DFT results

- CaGe2La [Amm2, #38]: derived from r2SCAN and from the RPA on formation and cohesion (on r2SCAN's orbitals) formation energy difference (RPA − DFT) 0.091 eV/atom